Simulation summary

Rb$_4$CdCo$_3$F$_{12}$ in P1 was studied in PBE+U (remark: another spin order may be lower), where its total moment μ$_{tot}$ equals 9.0 μB per formula unit.